1. barium zinc niobate in P-3m1, V_O, 6i site at (0.17, 0.83, 0.68): r²SCAN with HSE06 band edges (remark: further charges may be stable) (2+/1+) level relative to the valence band maximum 3.63 eV, (1+/0) level relative to the valence band maximum 3.80 eV, (1+/0) level's depth below the conduction band minimum 0.55 eV